TeSe (space group I4/mmm) was studied in r²SCAN+rVV10, where its resistivity times mean free path along worst axis equals 275 ×10⁻¹⁶ Ω m².

Within PBEsol+U, Sr₂Ir₃O₈ (space group C2/m) is found to have a static dielectric constant of 15.

a TiSi₂ (010) (Cmcm)/KTaO₃ (100) junction was studied in r²SCAN+rVV10, where its shortest distance across equals 1.95 Å.

Within DFT (r2SCAN), Y₃Ga₅SnO₁₄ (space group P321) is found to have an energy above hull of 64 meV/atom, a cohesive energy of 5.66 eV/atom, a density of 5.63 g/cm³ and a formation energy with spin-orbit coupling of -2.631 eV/atom.

Experimentally, BiTeCl (P63mc) has a = 4.241 Å. Within rev-vdW-DF2, BiTeCl (bismuth telluride chloride) (space group P6₃mc) is found to have a lattice constant a of 4.270 Å and a lattice constant c of 12.580 Å.

Within r²SCAN+rVV10, alumohydrocalcite (CaAl₂(CO₃)₂(OH)₄·4H₂O) is found to have a nearest neighbours (H–O) of 0.98 Å, a nearest neighbours (C–O) of 1.26 Å, a nearest neighbours (Al–O) of 1.85 Å and a nearest neighbours (Ca–O) of 2.36 Å.

Nb₂Ir₉Cu (space group P4/mmm) was studied in DFT (r2SCAN), where its nearest neighbours (Nb–Ir) equals 2.69 Å, its nearest neighbours (Ir–Cu) equals 2.72 Å and its nearest neighbours (Ir–Ir) equals 2.72 Å.

Within DFT (r2SCAN), CaYCu₄ (space group Immm) is found to have a wavelength (dip in reflectance) of 520 nm and a reflectance (dip in reflectance) of 51 %.

The (100) surface of NdHO (space group P4/nmm) (ending in Nd2H2O2 over HO, from the bulk band edges) was studied in DFT (r2SCAN) (remark: 4f levels left out), where its surface electron affinity equals 1.7 eV.

Within DFT (r2SCAN), rhombohedral lead metaniobate (space group R3m) is found to have a mean electron effective mass of 8.10 electron masses.

Li₃CoGa₃O₈ (space group R3̄m) was studied in r²SCAN+U, where its field gradient Vzz (Li) equals 0.041 ×10²¹ V/m², its field gradient's asymmetry (Li) equals 0.20, its quadrupole coupling size (Li) equals 0.040 MHz, its highest NQR line (Li) equals 0.020 MHz, its field gradient Vzz (Co) equals 14.9 ×10²¹ V/m² and its field gradient's asymmetry (Co) equals 0.00.

Within DFT (r2SCAN), NiPt₄Ag (space group P4/mmm) is found to have an elastic constant (C11) of 378 GPa, an elastic constant (C12) of 127 GPa, an elastic constant (C13) of 174 GPa, an elastic constant (C33) of 272 GPa, an elastic constant (C44) of 78.4 GPa and an elastic constant (C66) of 55.0 GPa.

InAl₂PBi₂ (space group P3m1) was studied in PET-MAD-S 1.6 (machine-learned potential), where its bulk modulus equals 49 GPa.

Within DFT (r2SCAN), LaPd₄Pt₂ (space group I4/mmm) is found to have a resistivity times mean free path along worst axis of 13.5 ×10⁻¹⁶ Ω m².

Within r²SCAN+rVV10, NiTe₂Se₂ (space group C2/m) is found to have a states at the Fermi level per eV per atom of its element (Ni 3d) of 0.60, a states at the Fermi level per eV per atom of its element (Te 5s) of 0.027, a states at the Fermi level per eV per atom of its element (Te 5p) of 0.39 and a states at the Fermi level per eV per atom of its element (Se 4p) of 0.29.

Within r²SCAN+U+rVV10, NaMnI3 (space group P21/m) is found to have an energy above hull of 40 meV/atom, a density of 4.49 g/cm³ and a formation energy with spin-orbit coupling of -1.041 eV/atom.